Simulation summary

| Compound | Symmetry | Method | Remark | Bulk/shear modulus ratio | Longitudinal speed of sound [km/s] | v_t [km/s] | Mean sound velocity v_m [km/s] | θ_Debye [K] | κ_min [W/(m·K)] |
|---|---|---|---|---|---|---|---|---|---|
| HfPd₂Bi | #123 | r2SCAN | metallic, and in good metals electrons carry most of the heat | 3.58 | 3.60 | 1.62 | 1.83 | 202 | 0.52 |